Crystal	Space group	System	Theory	Result	experiment
Ag₂SbTe₂	Pm	-	r2SCAN+rVV10	mean atomic volume 28.5 Å3/atom	-
FeAu4	I4/mmm	-	r2SCAN	Im ε_inter at ħω = 0.5 eV 42; Im ε_inter at ħω = 0.75 eV 36; Im ε_inter at ħω = 1 eV 26; Im ε_inter at ħω = 1.25 eV 21; Im ε_inter at ħω = 1.5 eV 13; Im ε_inter at ħω = 2 eV 9.7	-
Tl2S	R3	-	r2SCAN+rVV10	ΔE_f -0.42 eV per atom	Tl2S (R-3): formation enthalpy = -0.335 eV/atom (298 K)
CaCu₂Sr₂	P4/mbm	yttrium incorporated on the calcium sublattice, 1 in 6	r2SCAN+SOC	average DOS within approximately ±0.4 eV of the Fermi level 0.650 states/eV per atom	-